Within r2SCAN, InGa3N4 (Cm) is found to have a mean CLTE (200 K) of 2.6 ×10⁻⁶ K⁻¹, a mean CLTE (300 K) of 4.0 ×10⁻⁶ K⁻¹, a mean CLTE (400 K) of 4.8 ×10⁻⁶ K⁻¹, a mean CLTE (500 K) of 5.3 ×10⁻⁶ K⁻¹, a mean CLTE (700 K) of 5.7 ×10⁻⁶ K⁻¹ and a mean CLTE (1000 K) of 6.0 ×10⁻⁶ K⁻¹.
Within r2SCAN, chalcopyrite ZnGeAs2 (I-42d) is found to have a mean CLTE (1000 K) of 7.9 ×10⁻⁶ K⁻¹ and a mean CLTE (1300 K) of 7.9 ×10⁻⁶ K⁻¹.
Within r2SCAN, 4H-ZnS (P6_3mc) is found to have a mean CLTE (1000 K) of 8.4 ×10⁻⁶ K⁻¹ and a mean CLTE (1300 K) of 8.4 ×10⁻⁶ K⁻¹.
Within r2SCAN, Cu3V2O8 (P21/c) is found to have a mean CLTE (100 K) of 6.4 ×10⁻⁶ K⁻¹, a mean CLTE (200 K) of 9.1 ×10⁻⁶ K⁻¹, a mean CLTE (300 K) of 10.1 ×10⁻⁶ K⁻¹, a mean CLTE (400 K) of 10.6 ×10⁻⁶ K⁻¹, a mean CLTE (500 K) of 10.8 ×10⁻⁶ K⁻¹ and a mean CLTE (700 K) of 11.0 ×10⁻⁶ K⁻¹.
tetragonal double perovskite Sr2GaSbO6 was studied in r2SCAN, where its mean CLTE (100 K) equals 4.9 ×10⁻⁶ K⁻¹, its mean CLTE (200 K) equals 8.1 ×10⁻⁶ K⁻¹, its mean CLTE (300 K) equals 9.7 ×10⁻⁶ K⁻¹, its mean CLTE (400 K) equals 10.5 ×10⁻⁶ K⁻¹, its mean CLTE (500 K) equals 11.0 ×10⁻⁶ K⁻¹ and its mean CLTE (700 K) equals 11.4 ×10⁻⁶ K⁻¹.
When Ga2O3 (C2/m) is measured, the linear thermal expansion coefficient is 7 10⁻⁶/K. Within r2SCAN, β-Ga2O3 is found to have a mean CLTE (100 K) of 1.5 ×10⁻⁶ K⁻¹, a mean CLTE (200 K) of 3.8 ×10⁻⁶ K⁻¹, a mean CLTE (300 K) of 5.3 ×10⁻⁶ K⁻¹, a mean CLTE (400 K) of 6.1 ×10⁻⁶ K⁻¹, a mean CLTE (500 K) of 6.6 ×10⁻⁶ K⁻¹ and a mean CLTE (700 K) of 7.1 ×10⁻⁶ K⁻¹.
Ti3GaC2 (P6_3/mmc) was studied in r2SCAN, where its mean CLTE (1000 K) equals 8.7 ×10⁻⁶ K⁻¹ and its mean CLTE (1300 K) equals 8.9 ×10⁻⁶ K⁻¹.